Calculated properties

At the r2SCAN + spin-orbit coupling level, mobile holes (h⁺) in Si-wadeite (potassium tetrasilicate) shows a Seebeck coefficient at 900 K (doping 1e+18 per cm³) of 800 μV/K, a Seebeck coefficient at 900 K (doping 1e+19 per cm³) of 602 μV/K, a Seebeck coefficient at 900 K (doping 1e+20 per cm³) of 403 μV/K and a Seebeck coefficient at 900 K (doping 1e+21 per cm³) of 205 μV/K.
At the HSE06 + spin-orbit coupling level, conduction electrons in Mg3Si2O5(OH)4 (P31m, #157) shows a Seebeck coefficient at 900 K (doping 1e+18 per cm³) of -550 μV/K, a Seebeck coefficient at 900 K (doping 1e+19 per cm³) of -353 μV/K and a Seebeck coefficient at 900 K (doping 1e+20 per cm³) of -168 μV/K.
At the HSE06 + spin-orbit coupling level, conduction electrons in Li2Sn(OH)6·2H2O (P2_1/c, #14) shows a Seebeck coefficient at 900 K (doping 1e+18 per cm³) of -554 μV/K, a Seebeck coefficient at 900 K (doping 1e+19 per cm³) of -357 μV/K and a Seebeck coefficient at 900 K (doping 1e+20 per cm³) of -173 μV/K.
According to r2SCAN + spin-orbit coupling, conduction electrons in SnSiSe4 (P-42c, #112) (remark: The undoped crystal's own electrons and holes change the coefficient by 10 μV/K or more up to 10¹⁸ per cm³ at 900 K, and the second set's often at heavier doping and lower temperature too. Those values hang on the gap, and on giving electrons and holes the same relaxation time. r2SCAN usually makes a gap too narrow. HSE06 gives these bands a gap of 1.22 eV) has a Seebeck coefficient at 900 K (doping 1e+18 per cm³) of -370 μV/K, a Seebeck coefficient at 900 K (doping 1e+19 per cm³) of -276 μV/K and a Seebeck coefficient at 900 K (doping 1e+20 per cm³) of -135 μV/K.
At the HSE06 + spin-orbit coupling level, conduction electrons in SrMg2P2 (P-3m1, #164) shows a Seebeck coefficient at 900 K (doping 1e+18 per cm³) of -664 μV/K, a Seebeck coefficient at 900 K (doping 1e+19 per cm³) of -466 μV/K, a Seebeck coefficient at 900 K (doping 1e+20 per cm³) of -271 μV/K and a Seebeck coefficient at 900 K (doping 1e+21 per cm³) of -99 μV/K.
At the r2SCAN + spin-orbit coupling level, electrons in Ag3SiF7 (Cm) shows a Seebeck coefficient at 900 K (doping 1e+18 per cm³) of -574 μV/K, a Seebeck coefficient at 900 K (doping 1e+19 per cm³) of -377 μV/K and a Seebeck coefficient at 900 K (doping 1e+20 per cm³) of -189 μV/K.
At the r2SCAN + spin-orbit coupling level, mobile holes (h⁺) in KBiSe2 (R-3m, #166) (remark: The undoped crystal's own electrons and holes change the coefficient by 10 μV/K or more up to 10¹⁹ per cm³ at 900 K, and the second set's often at heavier doping and lower temperature too. Those values, of which some even have their sign reversed, hang on the gap, and on giving electrons and holes the same relaxation time. r2SCAN usually makes a gap too narrow. HSE06 gives these bands a gap of 1.17 eV) shows a Seebeck coefficient at 900 K (doping 1e+18 per cm³) of -11 μV/K, a Seebeck coefficient at 900 K (doping 1e+19 per cm³) of 604 μV/K, a Seebeck coefficient at 900 K (doping 1e+20 per cm³) of 440 μV/K and a Seebeck coefficient at 900 K (doping 1e+21 per cm³) of 240 μV/K.
According to r2SCAN + spin-orbit coupling, mobile holes (h⁺) in eitelite Na2Mg(CO3)2 (remark: The holes are so heavy that they may hop rather than move in bands, which the calculation assumes) has a Seebeck coefficient at 900 K (doping 1e+18 per cm³) of 883 μV/K, a Seebeck coefficient at 900 K (doping 1e+19 per cm³) of 685 μV/K, a Seebeck coefficient at 900 K (doping 1e+20 per cm³) of 486 μV/K and a Seebeck coefficient at 900 K (doping 1e+21 per cm³) of 287 μV/K.